Computed values

Within r²SCAN+rVV10 shifted to the HSE06 gap, MoMgPoO₆ [P2₁2₁2] is found to have a direct optical absorption onset E_onset at 1 μm⁻¹ of 4.35 eV, a computed absorption onset energy minus bandgap of 0.18 eV, a direct optical absorption onset E_onset at 10 μm⁻¹ of 4.50 eV, an α_dir(589 nm) of 0.00 per μm and an ideal solar cell efficiency for a 0.5 μm thick absorber with direct absorption only of 0.0 %. C₃H₅N₅ [P2₁/c] was studied in r²SCAN+rVV10 shifted to the HSE06 gap, where its direct optical absorption onset E_onset at 1 μm⁻¹ equals 4.93 eV, its computed absorption onset energy minus bandgap equals 0.00 eV, its direct optical absorption onset E_onset at 10 μm⁻¹ equals 4.96 eV, its α_dir(589 nm) equals 0.00 per μm and its ideal solar cell efficiency for a 0.5 μm thick absorber with direct absorption only equals 0.0 %.